Crystal & Symmetry & Functional & Vibrational entropy (50 K) [J/(mol K)] & Vibrational entropy (100 K) [J/(mol K)] & Vibrational entropy (200 K) [J/(mol K)] & Vibrational entropy (298 K) [J/(mol K)] & Vibrational entropy (600 K) [J/(mol K)] & Vibrational entropy (1000 K) [J/(mol K)] \\
\hline
DyRu2Ge2 & I4/mmm & r²SCAN & 18.5 & 57.5 & 122.5 & 167.5 & 251.5 & 314.5 \\
CaPdIn2 & Cmcm & r²SCAN & 22.8 & 66.0 & 126.4 & 164.4 & 233.2 & 284.0 \\